r2SCAN gives Al4PtBa (#51) a spectral position of the reflectivity minimum of 520 nm and a reflectance at the dip of 52 %.

r2SCAN predicts that Pd3InSn2 (P21/m) has a spectral position of the reflectivity minimum of 520 nm and a reflectance at the dip of 54 %.

r2SCAN gives RhRuP (#216) a spectral position of the reflectivity minimum of 520 nm and a reflectance at the dip of 47 %.

r2SCAN gives Gd2AgHg (Fm-3m) a spectral position of the reflectivity minimum of 390 nm and a reflectance at the dip of 35 %.